Simulation summary

Crystal & Symmetry & System & Functional & Remark & Result \\
\hline
BiCa3Sb & Pmmn & - & r2SCAN + SOC & The undoped crystal's own electrons and holes change the coefficient by 10 μV/K or more up to 10¹⁸ per cm³ at 600 K and up to 10¹⁹ at 900 K, and the second set's often at heavier doping and lower temperature too. Those values hang on the gap, and on giving electrons and holes the same relaxation time. r2SCAN usually makes a gap too narrow & intrinsic thermopower at 600 K with a scattering rate proportional to the density of states 513 uV/K; intrinsic thermopower at 900 K with a scattering rate proportional to the density of states 310 uV/K \\
BiF6Ga & R-3 & under biaxial strain of -0.5% in the (11-20) plane & PBEsol & - & average volume per atom 15.1 Å3/atom \\